Simulation summary

[r2SCAN+rVV10] C36H30Cl4O2P2Ti (P-1): unit cell volume = 830.2 Å³, number of formula units Z = 1
[DFT-r2SCAN] HfVF₆ (Fm3̄m): unit cell volume = 535.7 Å³, number of atoms in the cell = 32
[DFT-r2SCAN] Cu₅Pd₃Sn₃ (Cm): unit cell volume (Z = 2) = 331.3 Å³
[DFT-PBE] CrB₃O₆ (Fdd2): unit cell volume = 689.6 Å³, number of formula units Z = 8
[DFT-r2SCAN] YPd9Ag2 (P4/mmm): unit cell volume = 192.5 Å³, number of formula units Z = 1
[AM05] CuCPS (R3m): unit cell volume (hexagonal axes) = 231.0 Å³, number of atoms in the cell = 12
[PET-OMat-S (machine-learned potential)] Pt2Mo-type VNi₂ (Immm): unit cell volume (6 atoms) = 68.50 Å³
[rev-vdW-DF2] AlGeTe3 (P-31m): unit cell volume = 299.4 Å³, number of atoms in the cell = 10
[DFT-PBE] IrAgCu₂ (P3m1): unit cell volume = 56.64 Å³, number of atoms in the cell = 4, volume per atom = 14.16 Å³
[rVV10] Sr₂AsPS₆ (R3): unit cell volume (hexagonal axes, Z = 3) = 774.0 Å³
[r2SCAN-L] ZnCdHg₂SeTe₃ (Pmm2): unit cell volume = 259.6 Å³, number of formula units Z = 1
[PBE+rVV10L] CrO3 (Ama2): unit cell volume = 241.8 Å³, number of atoms in the cell = 16
[DFT-r2SCAN] Li2FeH4 (I4/mmm): unit cell volume = 100.1 Å³, number of formula units Z = 2
[PBE+D3(BJ)] In₂Te₃ (Immm): unit cell volume (Z = 4) = 598.7 Å³, volume per atom = 29.94 Å³
[SevenNet-0 (machine-learned potential)] TiSe (P6₃/mmc): unit cell volume = 69.09 Å³, number of formula units Z = 2
[DFT-PBEsol] LaMnAl2 (P4/mmm): unit cell volume = 71.03 Å³, number of atoms in the cell = 4
[PET-MAD-S 1.6 (machine-learned potential)] antiperovskite Sc₃AlC (Pm3̄m): unit cell volume = 91.09 Å³, number of atoms in the cell = 5, volume per atom = 18.22 Å³
[DFT-r2SCAN] Pt2SnSi (Pmmn): unit cell volume = 143.7 Å³, number of formula units Z = 2, volume per atom = 17.96 Å³
[BEEF-vdW] LaPt (Cmcm): unit cell volume (8 atoms) = 209.1 Å³, volume per atom = 26.14 Å³
[PBE+D3(BJ)] NbWTe₄ (Cm): unit cell volume = 296.6 Å³, number of formula units Z = 2
[SevenNet-l3i5 (machine-learned potential)] Co (Fm3̄m): unit cell volume = 43.74 Å³, number of atoms in the cell = 4, volume per atom = 10.93 Å³
[DFT (LDA)] ScPb (Cmcm): unit cell volume (8 atoms) = 188.5 Å³
[r2SCAN+rVV10] NaCdBi (F4̄3m): unit cell volume = 339.4 Å³, number of atoms in the cell = 12
[DFT-HSE06] B₄NPAs₂ (Pm): unit cell volume (8 atoms) = 87.68 Å³